LaIrSbH2 (P63/mmc) was studied in r²SCAN, where its unit cell volume (Z = 2) equals 157.2 Å³ and its volume per atom equals 15.72 Å³.